AuInSe2 [P-1] by r2SCAN+rVV10 → energy above the ground-state hull 62 meV/atom, cohesive energy 3.35 eV atom⁻¹, ρ 7.29 g/cm³, formation energy with SOC -0.371 eV atom⁻¹
Y3AgSnSe7 [P6_3] by r²SCAN → volume per atom 25 Å3/atom